{"formula": "Co2NiGe3", "sg": "C2/m", "xc": "r2SCAN", "conventional cell volume [Å³]": 627.4, "number of formula units Z": 8}
{"formula": "orthorhombic YSnSbO6", "sg": "Pna2_1", "xc": "HSE06", "unit cell volume [Å³]": 441.4, "number of atoms in the cell": 36, "volume per atom [Å³]": 12.26}